{"compound": "OsRu3Se8", "space_group": "R-3", "method": "mBEEF", "calculated band gap [eV]": 0.48}
{"compound": "Sc2ZrIr", "space_group": "Pnma", "method": "r²SCAN", "ε2^inter(3 eV)": 12, "ε2^inter(5 eV)": 7.9}
{"compound": "barium metasilicate (BaSiO3)", "space_group": "C2/c", "system": "at 300 K", "method": "r²SCAN", "lattice thermal conductivity along the a axis within a single 100 nm grain [W/(m K)]": 1.7, "lattice thermal conductivity κL of an individual 100 nm crystallite along the b axis [W/(m K)]": 1.6, "lattice thermal conductivity κL of an individual 100 nm crystallite along the c axis [W/(m K)]": 2.0}
{"compound": "Sr3P4", "space_group": "Fdd2", "method": "strained cells' stresses (r²SCAN+rVV10)", "P-wave modulus M as provided to AMSET [GPa]": 88}